Calculated properties

With DFT (r2SCAN), we obtain for Ge₃N₄ in P31c (remark: signs depend on the cell's orientation) a lattice-mediated part of the Pockels coefficient r11 of -0.02 pm/V, a lattice-mediated part of the Pockels coefficient r13 of 0.01 pm/V, a lattice-mediated part of the Pockels coefficient r51 of -0.01 pm/V and a lattice-mediated part of the Pockels coefficient r33 of 0.21 pm/V.

With r2SCAN and r2SCAN+rVV10, we obtain for MgCaBaAs₂ in Cmc2₁ (remark: signs depend on the cell's orientation) a lattice-mediated part of the Pockels coefficient r33 of 1.60 pm/V, a lattice-mediated part of the Pockels coefficient r23 of -0.87 pm/V, a lattice-mediated part of the Pockels coefficient r42 of -0.85 pm/V, a lattice-mediated part of the Pockels coefficient r13 of -1.01 pm/V and a lattice-mediated part of the Pockels coefficient r51 of -0.25 pm/V.

Calculations on half-Heusler GaPtTa with DFT (r2SCAN) (remark: signs depend on the cell's orientation) yield a lattice-mediated part of the Pockels coefficient r41 of -0.59 pm/V.

Calculations on VTa₉O₂₅ in I4̄ with DFT (r2SCAN) (remark: signs depend on the cell's orientation) yield a lattice-mediated part of the Pockels coefficient r51 of 0.58 pm/V, a lattice-mediated part of the Pockels coefficient r63 of 0.12 pm/V, a lattice-mediated part of the Pockels coefficient r13 of 0.12 pm/V and a lattice-mediated part of the Pockels coefficient r41 of -0.16 pm/V.